According to PBEsol+DMFT, Hf2ZrTiN2 in P2/m (2 + 2 superlattice) has an electronic heat capacity coefficient γ of 13.278 mJ/(mol K²).

According to PBEsol+DMFT, B2 RuSi has an electronic heat capacity coefficient γ of 0.516 mJ/(mol K²).